Simulation summary

When CsKGa2Pb2 (No. 99) is calculated with PBEsol, the unit cell volume is 203.4 Å³ and the number of formula units Z is 1.
We ran r2SCAN+U on orthorhombic perovskite CaCoO3 and found that its unit cell volume (20 atoms) is 215.6 Å³.
We ran r2SCAN on Ce4Ir3 (I-43d) and found that its unit cell volume is 670.9 Å³ and its number of formula units Z is 4.
When RbCe2AgSe4 (No. 63) is calculated with r2SCAN+rVV10, the unit cell volume is 943.4 Å³, the number of atoms in the cell is 32 and the volume per atom is 29.48 Å³.
When Zn3InAl (No. 186) is calculated with PBEsol, the unit cell volume is 170.6 Å³ and the number of formula units Z is 2.
When Cd4HgSTe4 (No. 160) is calculated with HISS, the unit cell volume (hexagonal axes) is 980.1 Å³ and the number of formula units Z is 3.
We ran r2SCAN on 15R-ZnS and found that its unit cell volume (hexagonal axes) is 587.4 Å³ and its number of formula units Z is 15.
When rock-salt TlCl is calculated with LDA, the unit cell volume (Z = 4) is 238.2 Å³.
When Th2HgTe (Fm-3m) is calculated with r2SCAN+rVV10, the unit cell volume is 450.4 Å³ and the number of atoms in the cell is 16.
When GaTeI (No. 58) is calculated with PBE, the unit cell volume (12 atoms) is 542.0 Å³.
We ran r2SCANh on Ca8AuTa15O48 (P1) and found that its unit cell volume is 920.2 Å³ and its number of formula units Z is 1.
When Ni2SnIn (No. 123) is calculated with HSE12s, the unit cell volume is 60.27 Å³ and the number of formula units Z is 1.
When CdMgSe2 (No. 160) is calculated with PBEsol, the unit cell volume (hexagonal axes) is 326.1 Å³, the number of formula units Z is 3 and the volume per atom is 27.17 Å³.
We ran r2SCAN+rVV10 on LiEuH3 (Pm-3m) and found that its unit cell volume is 50.75 Å³ and its number of formula units Z is 1.
We ran PBE on TiNbCN (R3m) and found that its unit cell volume (hexagonal axes, Z = 3) is 125.9 Å³ and its volume per atom is 10.49 Å³.
We ran rVV10 on GaAlTe3 (No. 36) and found that its unit cell volume (20 atoms) is 607.9 Å³.